Calculated properties

Crystal  Space group  Method  Remark  Result
BaPdBi  #187  r2SCAN meta-GGA  -  bulk elastic modulus 48 GPa
Cu2MnTiS4  I-42m  r2SCAN meta-GGA  without LO-TO splitting  ω_max(Γ) 405 cm-1